Calculations on lanthanum iridium silicide (LaIrSi) (P4/nmm, #129) with r²SCAN yield a m$_{e}$* (∥ ab) of 0.61 m_0 and an electron effective mass along the c axis of 0.39 m_0. With r2SCAN+U+rVV10, we obtain for potassium cadmium cobalt bromide (KCdCo$_{2}$Br$_{8}$) (P1, #1) a formation enthalpy of -0.8 eV/atom. Calculations on Sc$_{5}$Sb$_{4}$Se (R$\bar{3}$m, #166) with r2SCAN+rVV10 yield a density of 5.44 g/cm^3, a decomposition energy (negative if stable) of 14 meV per atom, an energy of cohesion of 4.76 eV/atom and a density of states at the Fermi energy of 0.25 per eV per atom. Calculations on La$_{3}$Bi$_{5}$O$_{8}$I$_{8}$ (Cmm2, #35) with r2SCAN+rVV10 yield a shear modulus G of 22 GPa and a modulus of elasticity in tension of 55 GPa. With r²SCAN, we obtain for intermetallic Y$_{5}$CuZn$_{4}$ (P4/mmm, #123) a bulk modulus of 67 GPa. Calculations on lead gallium fluoride (PbGaF$_{5}$) (I4/m, #87) with r²SCAN yield a per-atom electron population of the occupied Pb(6s) states of 1.9, a normalized first moment of the occupied Pb 6s projected density of states about the VBM of -3.92 eV, a per-atom electron population of the occupied Pb(6p) states of 0.6, a normalized first moment of the occupied Pb 6p projected density of states about the VBM of -2.84 eV, a per-atom electron population of the occupied Ga(4s) states of 0.4 and a normalized first moment of the occupied Ga 4s projected density of states about the VBM of -5.84 eV. Calculations on an aluminum vacancy defect (Vac$_\text{Al}$) in gallium aluminum arsenide (GaAl$_{2}$As$_{3}$) (Cc, #9) (Wyckoff 4a (0.5, 0.08, 0.5), at the chemical potential limit that most favors the defect) with r2SCAN with HSE06 band edges (remark: further charges may be stable) yield a midgap formation energy of 2.56 eV. With r2SCAN+rVV10, we obtain for barium holmium copper telluride (BaHoCuTe$_{3}$) (Cmcm, #63) a cell volume per atom of 31 Å³ per atom.